First-principles data

monoclinic Ca₆SeS₅ (C2/m, no. 12) | DFT-r2SCAN | rms displacement at 298 K (Ca, a): 0.090 Å | rms displacement at 298 K (Ca, b): 0.090 Å | rms displacement at 298 K (Ca, c): 0.090 Å | rms displacement at 298 K (Se, a): 0.085 Å | rms displacement at 298 K (Se, b): 0.085 Å | rms displacement at 298 K (Se, c): 0.085 Å
hexagonal La₃CuSnSe₇ (P6₃, no. 173) | r²SCAN+rVV10 | rms displacement at 298 K (Se, c): 0.104 Å | rms displacement at 298 K (Se, perpendicular to c): 0.097 Å
hexagonal Sc₂Al (P6₃/mmc, no. 194) | DFT-r2SCAN | rms displacement at 298 K (Sc, c): 0.096 Å | rms displacement at 298 K (Sc, perpendicular to c): 0.095 Å | rms displacement at 298 K (Al, c): 0.102 Å | rms displacement at 298 K (Al, perpendicular to c): 0.089 Å
rhombohedral MgPt(BO₃)₂ (R3̄, no. 148) | DFT-r2SCAN | rms displacement at 298 K (Mg, c): 0.071 Å | rms displacement at 298 K (Mg, perpendicular to c): 0.069 Å | rms displacement at 298 K (Pt, c): 0.054 Å | rms displacement at 298 K (Pt, perpendicular to c): 0.045 Å | rms displacement at 298 K (B, c): 0.072 Å | rms displacement at 298 K (B, perpendicular to c): 0.060 Å
tetragonal CaAg₂O₄ (I4₁/a, no. 88) | DFT-r2SCAN | rms displacement at 298 K (Ag, c): 0.061 Å | rms displacement at 298 K (Ag, perpendicular to c): 0.071 Å | rms displacement at 298 K (Ca, c): 0.084 Å | rms displacement at 298 K (Ca, perpendicular to c): 0.084 Å | rms displacement at 298 K (O, c): 0.075 Å | rms displacement at 298 K (O, perpendicular to c): 0.089 Å
B4 magnesium selenide | r²SCAN+rVV10 | rms displacement at 298 K (Mg, c): 0.128 Å | rms displacement at 298 K (Mg, perpendicular to c): 0.123 Å | rms displacement at 298 K (Se, c): 0.118 Å | rms displacement at 298 K (Se, perpendicular to c): 0.115 Å
monoclinic rubidium tungstate (C2/m, no. 12) | DFT-r2SCAN | rms displacement at 298 K (Rb, a): 0.146 Å | rms displacement at 298 K (Rb, b): 0.162 Å | rms displacement at 298 K (Rb, c): 0.139 Å | rms displacement at 298 K (W, a): 0.120 Å | rms displacement at 298 K (W, b): 0.129 Å | rms displacement at 298 K (W, c): 0.118 Å
monoclinic mercury(II) molybdate (C2/c, no. 15) | DFT-r2SCAN | rms displacement at 298 K (Hg, a): 0.079 Å | rms displacement at 298 K (Hg, b): 0.112 Å | rms displacement at 298 K (Hg, c): 0.100 Å | rms displacement at 298 K (Mo, a): 0.081 Å | rms displacement at 298 K (Mo, b): 0.086 Å | rms displacement at 298 K (Mo, c): 0.078 Å
Ni(SCN)2 (C2/m) | r²SCAN+rVV10 | rms displacement at 298 K (N, a): 0.092 Å | rms displacement at 298 K (N, b): 0.130 Å | rms displacement at 298 K (N, c): 0.126 Å | rms displacement at 298 K (S, a): 0.093 Å | rms displacement at 298 K (S, b): 0.117 Å | rms displacement at 298 K (S, c): 0.115 Å
Ba3SrF8 (I4/mmm) | DFT-r2SCAN | rms displacement at 298 K (Ba, c): 0.090 Å | rms displacement at 298 K (Ba, perpendicular to c): 0.089 Å | rms displacement at 298 K (Sr, c): 0.089 Å | rms displacement at 298 K (Sr, perpendicular to c): 0.090 Å | rms displacement at 298 K (F, c): 0.111 Å | rms displacement at 298 K (F, perpendicular to c): 0.111 Å
PbThI6 (P-31c) | r²SCAN+rVV10 | rms displacement at 298 K (Pb, c): 0.167 Å | rms displacement at 298 K (Pb, perpendicular to c): 0.166 Å | rms displacement at 298 K (Th, c): 0.135 Å | rms displacement at 298 K (Th, perpendicular to c): 0.138 Å | rms displacement at 298 K (I, c): 0.196 Å | rms displacement at 298 K (I, perpendicular to c): 0.179 Å
orthorhombic CuCrSnS₄ (Imma, no. 74) | DFT-r2SCAN | rms displacement at 298 K (Cu, a): 0.107 Å | rms displacement at 298 K (Cu, b): 0.104 Å | rms displacement at 298 K (Cu, c): 0.104 Å | rms displacement at 298 K (Cr, a): 0.073 Å | rms displacement at 298 K (Cr, b): 0.076 Å | rms displacement at 298 K (Cr, c): 0.074 Å
PdBr2 (C2/c) | r²SCAN+rVV10 | rms displacement at 298 K (Pd, a): 0.146 Å | rms displacement at 298 K (Pd, b): 0.165 Å | rms displacement at 298 K (Pd, c): 0.125 Å | rms displacement at 298 K (Br, a): 0.153 Å | rms displacement at 298 K (Br, b): 0.189 Å | rms displacement at 298 K (Br, c): 0.144 Å
Tm2Cu(SO4)2(TeO3)2 (P-1) | DFT-r2SCAN | rms displacement at 298 K (Tm, a): 0.076 Å | rms displacement at 298 K (Tm, b): 0.076 Å | rms displacement at 298 K (Tm, c): 0.079 Å | rms displacement at 298 K (Cu, a): 0.072 Å | rms displacement at 298 K (Cu, b): 0.094 Å | rms displacement at 298 K (Cu, c): 0.088 Å
rhombohedral BiNiIn₂O₆ (R3, no. 146) | r²SCAN+U | rms displacement at 298 K (Bi, c): 0.081 Å | rms displacement at 298 K (Bi, perpendicular to c): 0.068 Å | rms displacement at 298 K (Ni, c): 0.076 Å | rms displacement at 298 K (Ni, perpendicular to c): 0.073 Å | rms displacement at 298 K (In, c): 0.077 Å | rms displacement at 298 K (In, perpendicular to c): 0.068 Å
monoclinic Ca₂CoTiO₆ (P2₁/c, no. 14) | r²SCAN+U | rms displacement at 298 K (Ti, a): 0.062 Å | rms displacement at 298 K (Ti, b): 0.062 Å | rms displacement at 298 K (Ti, c): 0.062 Å | rms displacement at 298 K (O, a): 0.076 Å | rms displacement at 298 K (O, b): 0.078 Å | rms displacement at 298 K (O, c): 0.076 Å
monoclinic K₂Sc₂NpS₆ (C2/m, no. 12) | r²SCAN+rVV10 | rms displacement at 298 K (Np, a): 0.078 Å | rms displacement at 298 K (Np, b): 0.076 Å | rms displacement at 298 K (Np, c): 0.099 Å | rms displacement at 298 K (S, a): 0.094 Å | rms displacement at 298 K (S, b): 0.094 Å | rms displacement at 298 K (S, c): 0.100 Å
orthorhombic MgNiGeO₄ (Imma, no. 74) | r²SCAN+U | rms displacement at 298 K (Mg, a): 0.068 Å | rms displacement at 298 K (Mg, b): 0.063 Å | rms displacement at 298 K (Mg, c): 0.068 Å | rms displacement at 298 K (Ni, a): 0.059 Å | rms displacement at 298 K (Ni, b): 0.063 Å | rms displacement at 298 K (Ni, c): 0.060 Å
orthorhombic RbNH₂SO₃ (Pbca, no. 61) | DFT-r2SCAN | rms displacement at 298 K (H, a): 0.194 Å | rms displacement at 298 K (H, b): 0.185 Å | rms displacement at 298 K (H, c): 0.208 Å | rms displacement at 298 K (S, a): 0.115 Å | rms displacement at 298 K (S, b): 0.128 Å | rms displacement at 298 K (S, c): 0.124 Å
tetragonal GaPSe₄ (I4̄, no. 82) | r²SCAN+rVV10 | rms displacement at 298 K (Ga, c): 0.111 Å | rms displacement at 298 K (Ga, perpendicular to c): 0.111 Å | rms displacement at 298 K (P, c): 0.099 Å | rms displacement at 298 K (P, perpendicular to c): 0.103 Å | rms displacement at 298 K (Se, c): 0.130 Å | rms displacement at 298 K (Se, perpendicular to c): 0.116 Å
NaFeF3 (Pnma) | r²SCAN+U | rms displacement at 298 K (Na, a): 0.119 Å | rms displacement at 298 K (Na, b): 0.152 Å | rms displacement at 298 K (Na, c): 0.129 Å | rms displacement at 298 K (Fe, a): 0.085 Å | rms displacement at 298 K (Fe, b): 0.092 Å | rms displacement at 298 K (Fe, c): 0.090 Å
tetragonal Ba₂SnO₂Se₂ (I4/mmm, no. 139) | DFT-r2SCAN | rms displacement at 298 K (Se, c): 0.084 Å | rms displacement at 298 K (Se, perpendicular to c): 0.096 Å
Zn2Sn2AsP3 (C2) | DFT-r2SCAN | rms displacement at 298 K (As, a): 0.090 Å | rms displacement at 298 K (As, b): 0.089 Å | rms displacement at 298 K (As, c): 0.091 Å | rms displacement at 298 K (P, a): 0.089 Å | rms displacement at 298 K (P, b): 0.090 Å | rms displacement at 298 K (P, c): 0.089 Å
KNiGa2(PO4)3·2H2O (C2/c) | r²SCAN+U | rms displacement at 298 K (Ga, a): 0.076 Å | rms displacement at 298 K (Ga, b): 0.071 Å | rms displacement at 298 K (Ga, c): 0.072 Å | rms displacement at 298 K (H, a): 0.187 Å | rms displacement at 298 K (H, b): 0.160 Å | rms displacement at 298 K (H, c): 0.180 Å
Ba4CoRe2O12 (R-3m) | r²SCAN+U | rms displacement at 298 K (O, c): 0.090 Å | rms displacement at 298 K (O, perpendicular to c): 0.090 Å
LiGaBr4 (P21/c) | r²SCAN+rVV10 | rms displacement at 298 K (Li, a): 0.195 Å | rms displacement at 298 K (Li, b): 0.228 Å | rms displacement at 298 K (Li, c): 0.209 Å | rms displacement at 298 K (Ga, a): 0.133 Å | rms displacement at 298 K (Ga, b): 0.158 Å | rms displacement at 298 K (Ga, c): 0.142 Å
orthorhombic strontium thioaluminate (Cccm, no. 66) | DFT-r2SCAN | rms displacement at 298 K (Sr, a): 0.128 Å | rms displacement at 298 K (Sr, b): 0.106 Å | rms displacement at 298 K (Sr, c): 0.104 Å | rms displacement at 298 K (Al, a): 0.079 Å | rms displacement at 298 K (Al, b): 0.104 Å | rms displacement at 298 K (Al, c): 0.106 Å
orthorhombic CBTSe (Ama2, no. 40) | r²SCAN+rVV10 | rms displacement at 298 K (Sn, a): 0.099 Å | rms displacement at 298 K (Sn, b): 0.112 Å | rms displacement at 298 K (Sn, c): 0.099 Å | rms displacement at 298 K (Se, a): 0.103 Å | rms displacement at 298 K (Se, b): 0.114 Å | rms displacement at 298 K (Se, c): 0.106 Å
monoclinic Sr₅N₂Se₂ (C2/m, no. 12) | r²SCAN+rVV10 | rms displacement at 298 K (Se, a): 0.099 Å | rms displacement at 298 K (Se, b): 0.097 Å | rms displacement at 298 K (Se, c): 0.123 Å
Ca2YAgS4 (P2/m) | DFT-r2SCAN | rms displacement at 298 K (Ag, a): 0.233 Å | rms displacement at 298 K (Ag, b): 0.259 Å | rms displacement at 298 K (Ag, c): 0.225 Å | rms displacement at 298 K (Ca, a): 0.101 Å | rms displacement at 298 K (Ca, b): 0.093 Å | rms displacement at 298 K (Ca, c): 0.096 Å
MoTeS (R3m) | r²SCAN+rVV10 | rms displacement at 298 K (Mo, c): 0.080 Å | rms displacement at 298 K (Mo, perpendicular to c): 0.067 Å | rms displacement at 298 K (Te, c): 0.086 Å | rms displacement at 298 K (Te, perpendicular to c): 0.074 Å | rms displacement at 298 K (S, c): 0.083 Å | rms displacement at 298 K (S, perpendicular to c): 0.078 Å
monoclinic LaAlTe₃ (C2/m, no. 12) | r²SCAN+rVV10 | rms displacement at 298 K (Te, a): 0.126 Å | rms displacement at 298 K (Te, b): 0.113 Å | rms displacement at 298 K (Te, c): 0.120 Å